Computed values

Pd2PTe2 [P63/mmc] was studied in r²SCAN+rVV10, where its layer thickness between outermost nuclei equals 5.92 Å, its layer strain when freed equals -4.7 %, its layer spacing in the crystal equals 7.98 Å and its shortest contact between layers equals 3.33 Å.
Sn2O(C4O4)·H2O [C2/m] was studied in r²SCAN+rVV10, where its layer thickness between outermost nuclei equals 5.40 Å, its layer spacing in the crystal equals 5.97 Å and its shortest contact between layers equals 2.97 Å.
C4H6CdClN3O3S [P-1] was studied in r²SCAN+rVV10, where its layer thickness between outermost nuclei equals 8.03 Å, its layer spacing in the crystal equals 5.43 Å and its shortest contact between layers equals 2.27 Å.
Within r²SCAN+rVV10, Zn2(TeO3)Cl2 [Pccn] is found to have a layer thickness between outermost nuclei of 6.15 Å, a layer spacing in the crystal of 7.68 Å and a shortest contact between layers of 3.12 Å.